[r²SCAN] Os5ZnSi4 (P4/mmm, #123): theoretical VBM–CBM gap = 0.0 eV